Computed values

PdAgAu6 (space group Amm2)
functional: r2SCAN
permittivity at 633 nm (ε1): -9.0
permittivity at 633 nm (ε2): 10

P4/nmm CaHCl(001) on Fd-3m ZnGa2O4(100)
functional: r2SCAN+rVV10
shortest distance across: 2.41 Å